Computed values

Task: estimate the DFT-r2SCAN result for ZnTi₄GeN₂ (P-6m2, No. 187).
Answer: E above hull 65 meV atom⁻¹, cohesion energy 5.43 eV atom⁻¹, N(E_F) 0.50 per eV per atom, unenhanced Sommerfeld coefficient γ 9.52 mJ/(mol K²) and theoretical density 5.76 g/cm^3

Q: What does DFT-r2SCAN give for WNb₂Si₆ (C222, No. 21)?
A: The E above hull is 22 meV atom⁻¹, the cohesion energy is 5.87 eV atom⁻¹, the N(E_F) is 0.28 per eV per atom, the unenhanced Sommerfeld coefficient γ is 5.94 mJ/(mol K²), the theoretical density is 7.03 g/cm^3 and the ΔH_f (incl. SOC) is -0.431 eV atom⁻¹.